Computed values

Sc3Fe7B2 (10-14) surface in R-3m / r2SCAN meta-GGA / vacuum work function 3.63 eV
Heusler Co2FeGa (1 0 0) surface, 2 Co termination above FeGa / r2SCAN meta-GGA / vacuum work function 4.16 eV
CoPtO2 (0001) surface in R-3m, O termination above Co / r2SCAN+U / vacuum work function 8.44 eV
IrHgIn3 (1 0 0) surface in Pm-3m / r2SCAN meta-GGA / vacuum work function 4.15 eV
Nb4SnC2P (10-10) surface in P-6m2, P (out of Nb2P) termination above 2 Nb (out of Nb2Sn) and 2 C / r2SCAN meta-GGA / vacuum work function 4.27 eV
Ba2Sr2Ca3 (1 0 0) surface in P-1, 7.7 Å film / SOGGA / vacuum work function 2.48 eV
PtGaTaO6 (1 1 0) surface in P4_2nm, 3 O termination above Pt2Ga2Ta2O6 / r2SCAN meta-GGA / vacuum work function 6.88 eV
Ag2Cu7 (1 1 0) surface in I4/mmm, 5.8 Å film / HSE06 hybrid DFT / vacuum work function 4.42 eV
ScTe (10-10) surface in P6_3/mmc / r2SCAN meta-GGA / vacuum work function 3.48 eV
Ti2Cr2C3N (11-20) surface in R-3m, 4.4 Å film / DFT (PBEsol) / vacuum work function 4.26 eV
LiMgAuSn (1 0 0) surface in F-43m, a half-occupied layer of MgSn termination above LiAu / r2SCAN meta-GGA / vacuum work function 3.97 eV
Ca3CrN3 in Cmcm, (001) surface, 12.5 Å film / DFT (PBEsol) / vacuum work function 2.89 eV
Fe2Al3Si3 (1 0 0) surface in P2_1/c, no spin / r2SCAN meta-GGA / vacuum work function 4.35 eV
CsCl-type CaPd (1 1 1) surface / r2SCAN meta-GGA / vacuum work function 3.10 eV
Sm2Co5Ga2 (01-12) surface in R-3m, Ga termination above 2 Co / r2SCAN meta-GGA / vacuum work function 3.85 eV
Pd3CuH4 in Pbam, (010) surface / r2SCAN meta-GGA / vacuum work function 5.21 eV
B2 ScAl (1 1 1) surface in Pm-3m, Al termination above Sc / r2SCAN meta-GGA / vacuum work function 4.61 eV
CoNi2Ga7 (2 1 1) surface in I4/mmm, no spin / r2SCAN meta-GGA / vacuum work function 4.36 eV
HoTi2Ga4 (1 0 0) surface in I4/mmm, 2 Ga termination above HoTi2 / r2SCAN meta-GGA / vacuum work function 4.55 eV
Hf4TaC5 in R-3m, (10-110) surface, ending in Hf4TaC5 over Hf4TaC5 / r2SCAN meta-GGA / vacuum work function 3.75 eV
TiWP2 (1 1 0) surface in Imm2 / r2SCAN meta-GGA / vacuum work function 4.24 eV
Ni3Ge2 in R-3m, (10-11) surface, 8.3 Å film / r2SCAN meta-GGA / vacuum work function 4.68 eV
PtAg5 (10-10) surface in P-62m, 8.5 Å film / r2SCAN meta-GGA / vacuum work function 4.16 eV
SrCo2Sn8 (0 1 0) surface in Cccm, 2 Sn termination above Sn / r2SCAN meta-GGA / vacuum work function 4.20 eV
Y2ScAu2 (1 0 0) surface in P4/mbm, 11.9 Å film / N12 / vacuum work function 3.01 eV
TiVSi4 in C2/m, (001) surface, 14.2 Å film / DFT-LDA / vacuum work function 4.54 eV
NbSe5 in Cmcm, (041) surface, ending in Se over Se, Se, Nb, Se, 2 Se, Se and 2 Se / r2SCAN+rVV10 / vacuum work function 4.50 eV
Zr5NbC5 (0 1 0) surface in C2/m, Zr5NbC5 termination above Zr5NbC5 / r2SCAN meta-GGA / vacuum work function 3.30 eV
half-Heusler YAuSn (3 1 1) surface, a half-occupied layer of Au termination above Sn / r2SCAN meta-GGA / vacuum work function 4.11 eV
LuRh3B in Pm-3m, (100) surface, ending in LuRh over Rh2B / r2SCAN meta-GGA / vacuum work function 4.04 eV
Zr10C9 (4 2 -3) surface in C2/c / r2SCAN meta-GGA / vacuum work function 3.56 eV
β1-NiZn in P4/mmm, (001) surface, ending in half a plane of Zn over Ni / r2SCAN meta-GGA / vacuum work function 4.24 eV